{"compound": "defect chalcopyrite ZnIn₂Te₄", "method": "r2SCAN with spin-orbit coupling", "r²SCAN valence-band split-off gap Δso [eV]": 0.808, "spin splitting at the top of the valence band with the r2SCAN meta-GGA [meV]": 2, "Rashba spin-orbit coupling strength at the top of the valence band in r2SCAN [eV Å]": 0.21, "conduction-band-edge spin splitting calculated with r²SCAN [meV]": 2, "Rashba coupling strength αR at the bottom of the conduction band in r2SCAN [eV Å]": 0.28}